We ran r²SCAN on tetragonal O<sub>6</sub>PtSi<sub>2</sub> (space group P4<sub>2</sub>/mnm) and found that its unit cell volume (Z = 2) is 158.2 Å³.
We ran r2SCAN+rVV10 on triclinic Ga<sub>3</sub>N<sub>3</sub>OZn (space group P1) and found that its cell volume V (32 atoms) is 365.4 Å³.
When monoclinic Al<sub>3</sub>Bi<sub>3</sub>Cd<sub>2</sub>S<sub>3</sub>Zn (space group Cm) is calculated with r²SCAN, the volume of the unit cell (Z = 2) is 663.8 Å³ and the volume per atom is 27.66 Å³.
When rhombohedral AlGaO<sub>3</sub> (space group R-3c) is calculated with HSE06, the volume of the conventional unit cell (hexagonal axes, Z = 6) is 291.3 Å³.
When cubic Lu<sub>3</sub>S<sub>4</sub> (space group Pm-3m) is calculated with PBE, the unit-cell volume (Z = 1) is 153.9 Å³.
When monoclinic C<sub>12</sub>H<sub>8</sub>Br<sub>2</sub>O<sub>2</sub>S (space group C2/c) is calculated with r2SCAN+rVV10, the volume of the conventional unit cell (100 atoms) is 1216 Å³.
We ran r²SCAN on tetragonal Al<sub>2</sub>NbTi (space group I4/mmm) and found that its cell volume V (Z = 2) is 130.4 Å³.
We ran vdW-DF3-opt2 on LiN2 (space group R-3m) and found that its cell volume V (hexagonal axes, Z = 3) is 83.88 Å³ and its volume per atom is 9.320 Å³.
When orthorhombic O<sub>8</sub>SnTi<sub>3</sub> (space group C222) is calculated with SCAN+rVV10, the unit cell volume (Z = 2) is 287.8 Å³ and the volume per atom is 11.99 Å³.
We ran r²SCAN on Ni2GaGeSi2 (space group R3m) and found that its unit cell volume (hexagonal axes, Z = 3) is 249.8 Å³.
We ran PBEsol on tetragonal Al<sub>2</sub>BiO<sub>6</sub>Sc (space group P4/mmm) and found that its cell volume (Z = 1) is 100.1 Å³ and its volume per atom is 10.01 Å³.
When cubic AcCrO<sub>3</sub> (space group Pm-3m) is calculated with r²SCAN, the conventional cell volume (5 atoms) is 60.95 Å³.
We ran r²SCAN on tetragonal Mg<sub>2</sub>Ni<sub>2</sub>PtZn<sub>5</sub> (space group P4/mbm) and found that its cell volume V is 285.2 Å³ and its number of formula units Z is 2.
We ran r²SCAN on rhombohedral Al<sub>5</sub>Ga<sub>2</sub>P<sub>4</sub>Sb<sub>3</sub> (space group R3m) and found that its cell volume (hexagonal axes, 42 atoms) is 1009 Å³ and its volume per atom is 24.01 Å³.
We ran TM on tetragonal Ga<sub>2</sub>Os (space group I4/mmm) and found that its unit cell volume is 83.32 Å³, its number of formula units Z is 2 and its volume per atom is 13.89 Å³.
When triclinic HgMgSe<sub>3</sub>TeZn<sub>2</sub> (space group P1) is calculated with PBEsol, the volume of the unit cell is 209.2 Å³ and the number of atoms in the cell is 8.